When PH2F3 (space group P1) is calculated with r2SCAN+D4, the unit-cell volume is 133.7 Å³ and the number of atoms in the cell is 12.